First-principles data

1. La2O3 (R-3c, no. 167): DFT (r2SCAN) cell volume (hexagonal axes, 30 atoms) 528.9 Å³
2. Ti2MnPt2CuSn2 (P-4m2): MACE-MPA-0 (machine-learned potential) volume of the conventional unit cell 128.9 Å³, number of atoms in the cell 8, volume per atom 16.12 Å³
3. Rb4Pt (Cmcm, no. 63): r2SCAN+rVV10 volume of the conventional unit cell (20 atoms) 1300 Å³, volume per atom 65.02 Å³
4. GaAlNAs (P3m1, no. 156): SevenNet-l3i5 (machine-learned potential) unit cell volume 202.8 Å³, number of atoms in the cell 12, volume per atom 16.90 Å³
5. LaFePS (P4/nmm, no. 129): DFT-PBEsol cell volume V (Z = 2) 141.6 Å³
6. CsRbKSb (F-43m): r2SCAN+rVV10 volume of the conventional unit cell (Z = 4) 654.7 Å³
7. Mg4Hg3In (Pmmm): DFT (r2SCAN) cell volume 167.7 Å³, number of atoms in the cell 8
8. CsZnP (P-6m2, no. 187): BEEF-vdW unit cell volume 89.02 Å³, number of formula units Z 1, volume per atom 29.67 Å³